Crystal, Theory, Remark, Result
Ba5Sb4(001) on top of KCl(100), r²SCAN+rVV10, -, work of separation 0.34 J/m²; shortest distance across 3.19 Å; interface dipole 0.64 eV
AgAlO2(10-10) on top of Ga2AsP(100) [zincblende (110)], r²SCAN+rVV10, -, work of separation 0.70 J/m²; shortest distance across 2.01 Å; interface dipole -0.76 eV
Be(0001)/MgO(110) (rock salt type) interface, r²SCAN+rVV10, this method failed a lab check: a work of adhesion's change between two substrates, work of separation 1.89 J/m²; work of adhesion (at most twice the metal's surface energy) 1.89 J/m²; contact angle 93.1 degrees
ThOS(001) on top of Sc2Te3(001), r²SCAN+rVV10, -, work of separation 0.575 J/m²; shortest distance across 2.82 Å; interface dipole -0.190 eV